Simulation summary

crystal  symmetry  case  theory  remark  result
Nb2O5  P1  O vacancy, site 1a at 0.86 0.31 0.41, in the growth that favours it most  r2SCAN with HSE06 band edges  further charges may be stable  formation energy at the VBM for charge state +2 -3.31 eV; formation energy at the VBM for charge state +1 -1.07 eV
BaGa2Si2O8  C2/c, No. 15  V(Si), at (0.08, 0.36, 0.52), Wyckoff 8f, defect E_form minimized over allowed chemical potentials  r2SCAN with HSE06 band edges  further charges may be stable  formation energy at the VBM for charge state +2 2.29 eV; formation energy at the VBM for charge state +1 3.70 eV; formation energy at the VBM for charge state 0 6.00 eV; formation energy at the VBM for charge state -1 9.47 eV; formation energy at the VBM for charge state -2 12.23 eV; formation energy at the VBM for charge state -3 16.70 eV
β-PbO  -  Pm(Pb), in the growth limit that most favours this defect  r2SCAN+rVV10 with HSE06 band edges  -  formation energy at the VBM for charge state 0 2.33 eV; formation energy at the VBM for charge state -1 5.39 eV
Sm2O2(CN2)  P-3m1, No. 164  N(O), in the growth limit that most favours this defect  r2SCAN with HSE06 band edges  -  formation energy at the VBM for charge state -1 3.48 eV